First-principles data

Crystal  Symmetry  Method  Remark  Result
BaAg2SiSeS3  P1  DFT (r2SCAN)  signs depend on the cell's orientation  linear electro-optic coefficient r12 0.50 pm/V; linear electro-optic coefficient r41 -0.39 pm/V; linear electro-optic coefficient r33 -0.39 pm/V; linear electro-optic coefficient r42 0.36 pm/V; linear electro-optic coefficient r63 0.23 pm/V; linear electro-optic coefficient r61 0.06 pm/V
tetragonal ZnP2  -  DFT (r2SCAN)  signs depend on the cell's orientation  linear electro-optic coefficient r41 0.02 pm/V
chalcopyrite LiInTe2  I-42d  r2SCAN and r2SCAN+rVV10  signs depend on the cell's orientation  linear electro-optic coefficient r63 -6.01 pm/V; linear electro-optic coefficient r41 -4.76 pm/V
AlN  R3m  DFT (r2SCAN)  signs depend on the cell's orientation  linear electro-optic coefficient r33 -1.60 pm/V
Li2CdGeS4  Pmn21  DFT (r2SCAN)  signs depend on the cell's orientation  linear electro-optic coefficient r33 -1.97 pm/V; linear electro-optic coefficient r23 1.36 pm/V; linear electro-optic coefficient r51 1.02 pm/V; linear electro-optic coefficient r42 0.86 pm/V; linear electro-optic coefficient r13 0.81 pm/V
CaLa4Si3O13  P63  DFT (r2SCAN)  signs depend on the cell's orientation  linear electro-optic coefficient r33 1.35 pm/V; linear electro-optic coefficient r13 -0.98 pm/V; linear electro-optic coefficient r41 -0.56 pm/V; linear electro-optic coefficient r51 -0.13 pm/V
Ca2LaSbO6  Pc  DFT (r2SCAN)  signs depend on the cell's orientation  linear electro-optic coefficient r23 -1.84 pm/V; linear electro-optic coefficient r51 1.72 pm/V; linear electro-optic coefficient r42 -1.65 pm/V; linear electro-optic coefficient r13 1.50 pm/V; linear electro-optic coefficient r11 -1.42 pm/V; linear electro-optic coefficient r31 1.36 pm/V
Ca5NbN5  Cm  DFT (r2SCAN)  signs depend on the cell's orientation  linear electro-optic coefficient r33 6.63 pm/V; linear electro-optic coefficient r53 2.49 pm/V; linear electro-optic coefficient r13 -2.30 pm/V; linear electro-optic coefficient r31 1.78 pm/V; linear electro-optic coefficient r51 -1.53 pm/V; linear electro-optic coefficient r11 1.38 pm/V
AgCNH2S2  I-42d  DFT (r2SCAN)  signs depend on the cell's orientation  linear electro-optic coefficient r41 5.01 pm/V; linear electro-optic coefficient r63 4.45 pm/V
ZnInAlTe2Se2  P1  r2SCAN and r2SCAN+rVV10  signs depend on the cell's orientation  linear electro-optic coefficient r13 0.51 pm/V; linear electro-optic coefficient r21 0.45 pm/V; linear electro-optic coefficient r62 0.36 pm/V; linear electro-optic coefficient r33 -0.23 pm/V; linear electro-optic coefficient r12 0.20 pm/V; linear electro-optic coefficient r61 0.15 pm/V
BaHgS2  Pmc21  r2SCAN and r2SCAN+rVV10  signs depend on the cell's orientation  linear electro-optic coefficient r51 4.78 pm/V; linear electro-optic coefficient r13 4.30 pm/V; linear electro-optic coefficient r23 0.91 pm/V; linear electro-optic coefficient r33 0.80 pm/V; linear electro-optic coefficient r42 0.24 pm/V
Sr3CaHf4O12  Pm  DFT (r2SCAN)  signs depend on the cell's orientation  linear electro-optic coefficient r11 -1.00 pm/V; linear electro-optic coefficient r62 0.65 pm/V; linear electro-optic coefficient r42 -0.58 pm/V; linear electro-optic coefficient r31 0.33 pm/V; linear electro-optic coefficient r53 0.32 pm/V; linear electro-optic coefficient r13 -0.28 pm/V
BaGa4Se7  Pc  r2SCAN and r2SCAN+rVV10  signs depend on the cell's orientation  linear electro-optic coefficient r11 1.74 pm/V; linear electro-optic coefficient r31 -1.44 pm/V; linear electro-optic coefficient r62 -1.06 pm/V; linear electro-optic coefficient r21 -1.00 pm/V
InSbSe  Cm  r2SCAN and r2SCAN+rVV10  signs depend on the cell's orientation  linear electro-optic coefficient r33 -3.48 pm/V; linear electro-optic coefficient r11 -3.14 pm/V; linear electro-optic coefficient r13 -2.68 pm/V; linear electro-optic coefficient r31 -2.66 pm/V; linear electro-optic coefficient r51 -2.41 pm/V; linear electro-optic coefficient r53 -1.48 pm/V
ordered W0.5Mo0.5S2  Cmm2  r2SCAN and r2SCAN+rVV10  signs depend on the cell's orientation  linear electro-optic coefficient r13 -0.38 pm/V; linear electro-optic coefficient r51 -0.38 pm/V; linear electro-optic coefficient r33 0.32 pm/V; linear electro-optic coefficient r23 0.31 pm/V; linear electro-optic coefficient r42 0.11 pm/V
CaTiSi2O7  C2  DFT (r2SCAN)  signs depend on the cell's orientation  linear electro-optic coefficient r41 6.65 pm/V; linear electro-optic coefficient r43 -3.78 pm/V; linear electro-optic coefficient r32 -3.75 pm/V; linear electro-optic coefficient r52 2.26 pm/V; linear electro-optic coefficient r63 2.11 pm/V; linear electro-optic coefficient r12 -1.94 pm/V
ScSnF7  P21  DFT (r2SCAN)  signs depend on the cell's orientation  linear electro-optic coefficient r12 -0.52 pm/V; linear electro-optic coefficient r22 -0.48 pm/V; linear electro-optic coefficient r32 -0.40 pm/V; linear electro-optic coefficient r61 0.19 pm/V; linear electro-optic coefficient r52 0.15 pm/V; linear electro-optic coefficient r43 0.14 pm/V
BaS3  P-421m  r2SCAN and r2SCAN+rVV10  signs depend on the cell's orientation  linear electro-optic coefficient r41 0.81 pm/V; linear electro-optic coefficient r63 0.69 pm/V
CeHf7O16  P1  DFT (r2SCAN)  signs depend on the cell's orientation  linear electro-optic coefficient r53 -1.31 pm/V; linear electro-optic coefficient r21 1.24 pm/V; linear electro-optic coefficient r33 0.86 pm/V; linear electro-optic coefficient r13 0.67 pm/V; linear electro-optic coefficient r51 0.50 pm/V; linear electro-optic coefficient r52 -0.45 pm/V
huntite-type DyAl3(BO3)4  -  DFT (r2SCAN)  signs depend on the cell's orientation  linear electro-optic coefficient r11 -1.39 pm/V; linear electro-optic coefficient r41 -0.12 pm/V
LiBeSb  P63mc  DFT (r2SCAN)  signs depend on the cell's orientation  linear electro-optic coefficient r33 3.24 pm/V; linear electro-optic coefficient r51 0.90 pm/V; linear electro-optic coefficient r13 0.45 pm/V
Se2S  P21  r2SCAN and r2SCAN+rVV10  signs depend on the cell's orientation  linear electro-optic coefficient r32 -0.19 pm/V; linear electro-optic coefficient r12 -0.03 pm/V
Ho3GaO6  Cmc21  DFT (r2SCAN)  signs depend on the cell's orientation  linear electro-optic coefficient r33 1.91 pm/V; linear electro-optic coefficient r23 -0.98 pm/V; linear electro-optic coefficient r51 -0.90 pm/V; linear electro-optic coefficient r13 -0.70 pm/V; linear electro-optic coefficient r42 -0.62 pm/V
ZnGeAsP  Cc  DFT (r2SCAN)  signs depend on the cell's orientation  linear electro-optic coefficient r53 0.19 pm/V; linear electro-optic coefficient r62 0.18 pm/V; linear electro-optic coefficient r31 0.14 pm/V; linear electro-optic coefficient r33 -0.04 pm/V
Tl3VSe4  I-43m  r2SCAN and r2SCAN+rVV10  signs depend on the cell's orientation  linear electro-optic coefficient r41 -1.61 pm/V
ZnBeS2  P-4m2  DFT (r2SCAN)  signs depend on the cell's orientation  linear electro-optic coefficient r51 0.78 pm/V; linear electro-optic coefficient r13 0.54 pm/V
ZnInGaTeSe3  P1  r2SCAN and r2SCAN+rVV10  signs depend on the cell's orientation  linear electro-optic coefficient r12 -0.42 pm/V; linear electro-optic coefficient r33 0.42 pm/V; linear electro-optic coefficient r32 0.40 pm/V; linear electro-optic coefficient r13 0.39 pm/V; linear electro-optic coefficient r31 -0.29 pm/V; linear electro-optic coefficient r53 -0.22 pm/V
CuAl5Te8  C2  r2SCAN and r2SCAN+rVV10  signs depend on the cell's orientation  linear electro-optic coefficient r12 2.84 pm/V; linear electro-optic coefficient r61 2.75 pm/V; linear electro-optic coefficient r32 -2.68 pm/V; linear electro-optic coefficient r43 -2.61 pm/V; linear electro-optic coefficient r22 0.62 pm/V; linear electro-optic coefficient r52 0.02 pm/V
Th3P4-type Zr3N4  -  DFT (r2SCAN)  signs depend on the cell's orientation  linear electro-optic coefficient r41 1.21 pm/V